DFT results

Q: What does r2SCAN give for Mg70Cu28.5Au1.5 glass (at.%) (remark: a learned potential made the glass; this method failed its lab check)?
A: The total thermal conductivity at 600 K is 24.4 W/m·K.

Task: estimate the r2SCAN result for Ni50W22B28 glass (at.%) (remark: a learned potential made the glass; this method failed its lab check).
Answer: total thermal conductivity at 100 K 1.96 W/m·K, total thermal conductivity at 150 K 2.79 W/m·K, total thermal conductivity at 200 K 3.56 W/m·K, total thermal conductivity at 250 K 4.30 W/m·K, total thermal conductivity at 400 K 6.48 W/m·K and total thermal conductivity at 500 K 7.95 W/m·K

Task: estimate the r2SCAN result for W59Cu29Al12 glass (at.%) (remark: a learned potential made the glass; some cells are partly ordered; this method failed its lab check).
Answer: total thermal conductivity at 100 K 1.93 W/m·K, total thermal conductivity at 150 K 2.72 W/m·K, total thermal conductivity at 200 K 3.47 W/m·K, total thermal conductivity at 250 K 4.20 W/m·K, total thermal conductivity at 400 K 6.36 W/m·K and total thermal conductivity at 500 K 7.81 W/m·K

Task: estimate the r2SCAN result for amorphous Ni44P25Pt16Au15 (remark: a learned potential made the glass; this method failed its lab check).
Answer: total thermal conductivity at 600 K 9.32 W/m·K

Task: estimate the r2SCAN result for W62Zn38 glass (at.%) (remark: a learned potential made the glass; some cells are partly ordered; this method failed its lab check).
Answer: total thermal conductivity at 600 K 8.53 W/m·K